## Bi2MnScO6 (space group C2/c)
r2SCAN+U results
mean Bader charge (Bi): 1.90 e
mean Bader charge (Mn): 1.85 e
mean Bader charge (Sc): 2.08 e
mean Bader charge (O): -1.29 e

## Mg3VO4 (space group Cmmm)
r2SCAN+U results
mean Bader charge (Mg): 1.75 e
mean Bader charge (V): 1.45 e
mean Bader charge (O): -1.67 e

## LaMgZn10 (space group #47)
DFT (r2SCAN) results
mean Bader charge (La): 1.39 e
mean Bader charge (Mg): 1.54 e
mean Bader charge (Zn): -0.29 e